Computed values

scheelite O4SrW, N substitutional on O, in the growth limit that most favours this defect; r²SCAN with HSE06 band edges (remark: further charges may be stable); formation energy E_f of the defect with charge +3 for a Fermi level at the top of the valence band: -1.71 eV; formation energy E_f of the defect with charge +2 for a Fermi level at the top of the valence band: -0.86 eV; formation energy E_f of the defect with charge +1 for a Fermi level at the top of the valence band: 0.93 eV; formation energy E_f of the defect with charge 0 for a Fermi level at the top of the valence band: 2.54 eV; formation energy E_f of the defect with charge -1 for a Fermi level at the top of the valence band: 5.13 eV
P2S7 (space group P21/c), As substitutional on S, 4e site at (0.4, 0.74, 0.66), most favorable growth conditions for the defect; r²SCAN+rVV10 with HSE06 band edges; formation energy E_f of the defect with charge +1 for a Fermi level at the top of the valence band: 0.79 eV; formation energy E_f of the defect with charge 0 for a Fermi level at the top of the valence band: 1.55 eV; formation energy E_f of the defect with charge -1 for a Fermi level at the top of the valence band: 3.46 eV